First-principles data

compound & symmetry & functional & mean distance from W to its 6 nearest neighbours [Å] \\
\hline
TaWO3 & Cm & DFT (PBEsol) & 2.134 \\